RbAsSeO6 (#149) by r²SCAN shifted to the HSE06 gap -> ordinary index no at 589 nm (E ⊥ c) 1.80, index of refraction along c at a wavelength of 589 nm 1.71
C15H11ClO2 (#4) by r²SCAN+rVV10 -> average Bader volume of C 10.0 Å^3, average Bader volume of H 6.3 Å^3, average Bader volume of O 16.2 Å^3, average Bader volume of Cl 31.1 Å^3
SI2O6 (C2/c) by r²SCAN and r²SCAN+rVV10 -> static dielectric constant 27
Tl2MnF4 (#139) by HSE06 hybrid DFT -> maximum local spin moment 4.640 Bohr magnetons
Rb2SnS3 (#12) by r²SCAN+rVV10 -> electric field gradient Vzz at Sn -14.2 ×10²¹ V/m², quadrupole asymmetry parameter for tin 0.88
Cu2Ga (P-62m) by r2SCAN meta-GGA -> Cu 3d PDOS at EF (states/eV/Cu atom) 0.098, Ga 4s PDOS at EF (states/eV/Ga atom) 0.063, Ga 4p PDOS at EF (states/eV/Ga atom) 0.36
MgMn2Br6 (#12) by r²SCAN+U+rVV10 -> E above hull 0.0 meV/atom, density ρ 4.22 g cm⁻³
neptunium monosulfide (NpS) (#225), (001) biaxial strain, ε = +0.8% by DFT (PBEsol) -> net spin moment 1.9 μB/atom
I4/mcm Ni2B(110) on I4/m Hf5Te4(110) by r²SCAN+rVV10 -> work of separation per unit area 2.64 J/m2, shortest nearest-neighbour distance across the interface 2.37 angstrom, contact potential difference 1.28 eV
C22H30O6S2 (#2) by r²SCAN+rVV10 -> density-of-states mass of conduction electrons 8.5 m_0, NC (300 K) 6.2e+20 cm⁻³, energy of the next conduction band above the lowest one 1.39 eV, hole effective mass 6.4 m_0, valence-band density-of-states effective mass 7.4 m_0, 300 K effective density of valence-band states NV 5e+20 cm⁻³
rocksalt scandium monosulphide, T/K = 600 by r2SCAN meta-GGA -> 3rd-order/2nd-order force ratio in percent for thermal displacements with classical statistics 26, four-phonon percentage of the total scattering rate of heat-carrying phonons 52, percentage of lattice thermal conductivity from wave-like tunnelling 1
Li4Ge5O12 (#2) by r²SCAN shifted to the HSE06 gap -> absorption threshold for vertical transitions at α = 1 μm⁻¹ 5.30 eV, computed absorption threshold measured from the band-gap energy 0.22 eV, absorption threshold for vertical transitions at α = 10 μm⁻¹ 6.33 eV, direct contribution to the absorption coefficient at 589 nm 0.00 per μm, maximum theoretical PV efficiency for a 0.5-micrometer-thick absorber (direct absorption only) 0.0 %
Cu3S2 (#155) by DFT-LDA -> ΔEf -0.2 eV per atom
YCoAl2 (#63), (001) surface plane, film 10.5 angstroms in thickness by HSE06 hybrid DFT (remark: doubtful: it includes the strain energy of another functional's geometry) -> γ_surf 1.7 J/m2
MgCu2-type SmRu2 by r2SCAN meta-GGA -> absorption cross section per particle volume (C_abs/V) for a small sphere immersed in water, 400 to 700 nm 11 μm²/μm³, absorption cross section per particle volume (C_abs/V) for a small sphere immersed in water, 700 to 1350 nm 2.4 μm²/μm³
Ba6IrIn2 (#14) by r2SCAN meta-GGA -> slope of ln(magnetic moment) vs. ln(volume) 0.58, incompressibility K 14.8 GPa
Cu2InAlTe4 (#121), mobile holes (h⁺) by r²SCAN+SOC (remark: The undoped crystal's own electrons and holes change the coefficient by 10 μV/K or more up to 10¹⁸ per cm³ at 600 K and up to 10¹⁹ at 900 K, and the second set's often at heavier doping and lower temperature too. Those values, of which some even have their sign reversed, hang on the gap, and on giving electrons and holes the same relaxation time. r2SCAN usually makes a gap too narrow. HSE06 gives these bands a gap of 1.00 eV) -> Seebeck coefficient at 300 K and a carrier concentration of 1e+18 cm⁻³ 452 μV/K, Seebeck coefficient at 300 K and a carrier concentration of 1e+19 cm⁻³ 260 μV/K, Seebeck coefficient at 300 K and a carrier concentration of 1e+20 cm⁻³ 101 μV/K, Seebeck coefficient at 300 K and a carrier concentration of 1e+21 cm⁻³ 37 μV/K
RbTlV2Cl8 (#148) by r²SCAN+U+rVV10 -> size of the spin moment per vanadium atom with spin-orbit interaction included 1.66 Bohr magnetons, total spin moment (SOC included) 4.00 μB per formula unit
fcc zirconium by isotropic Eliashberg theory in PBEsol -> isotropic Migdal–Eliashberg critical temperature 11.8 K [lab value: Zr (hexagonal, P63/mmc): superconducting temperature 0.55 K (zero magnetic field)]
LaZnGa3 (I4mm) by r2SCAN meta-GGA -> absorptive part of the interband relative permittivity at 0.5 eV 78, absorptive part of the interband relative permittivity at 0.75 eV 53, absorptive part of the interband relative permittivity at 1 eV 42, absorptive part of the interband relative permittivity at 1.25 eV 35, absorptive part of the interband relative permittivity at 1.5 eV 31, absorptive part of the interband relative permittivity at 2 eV 30
melt-quenched amorphous Si0.57H0.43 (density 1.706 g/cm³) by r²SCAN+rVV10 (remark: a learned potential made the glass; this method failed its lab check; its conductivities tend to be low) -> Allen-Feldman thermal conductivity at 300 K 0.421 W/mK, thermal diffusivity at 300 K 0.266 mm²/s
PdAsSe (#14) by r2SCAN meta-GGA -> interband ε2 averaged over 800–2500 nm 28
Ca2Rh5B4 (Fmmm) by r2SCAN meta-GGA -> S11 at 0 K 3.40 1/TPa, S22 at 0 K 5.01 1/TPa, S33 at 0 K 3.38 1/TPa, S12 at 0 K -0.93 1/TPa, S13 at 0 K -0.53 1/TPa, S23 at 0 K -1.40 1/TPa
MgZnSi2O6 (#15) by r2SCAN meta-GGA -> CBM effective mass 0.48 m_0
BaIn2Si3O10 (P21/m) by r2SCAN meta-GGA -> mean Ba on-site force constant 103 N/m, mean In on-site force constant 255 N/m, mean Si on-site force constant 737 N/m, mean O on-site force constant 309 N/m
Sc4SnC2Te (#187) by r2SCAN meta-GGA -> scandium 3d occupation number per atom 1.7, tin 5s occupation number per atom 1.6, centre of gravity of the occupied Sn 5s states with respect to the Fermi energy -7.02 eV, tin 5p occupation number per atom 2.9, centre of gravity of the occupied Sn 5p states with respect to the Fermi energy -2.17 eV, carbon 2p occupation number per atom 3.5
Ag2HfBr2Cl4 (#12) by HSE06+D3 -> density ρ 4.641 g cm⁻³, avg. NN distance rNN 2.562 angstrom, unit-cell parameter a 6.996 angstrom, b lattice parameter 11.57 angstrom, lattice constant c 6.156 angstrom, β angle of the conventional unit cell 92.31 °
Ca4AlSi3 (Pmm2) by r2SCAN meta-GGA -> average QTAIM charge of Ca 1.34 e, average QTAIM charge of Al -0.27 e, average QTAIM charge of Si -1.70 e
half-Heusler HfIrBi by HSE06+SOC -> undoped Seebeck coefficient at 300 K -49 μV/K, undoped Seebeck coefficient at 600 K -43 μV/K, undoped Seebeck coefficient at 900 K -33 μV/K
barium metasilicate (BaSiO3) (#15) by r2SCAN meta-GGA -> E above hull 0.0 meV/atom, cohesive energy per atom 6.29 eV per atom, density ρ 4.14 g cm⁻³ [lab value: BaSiO3 (orthorhombic, P212121): density 4.399 g/cm³ (298 K)]
Ag13In3 (Amm2), +2% uniaxial strain along [100] by HSE06 hybrid DFT -> cell volume per atom 19 Å³ per atom
VCo2Ga3 (#123) by r2SCAN meta-GGA -> absorptive part of the interband relative permittivity at 3 eV 13, absorptive part of the interband relative permittivity at 5 eV 9.5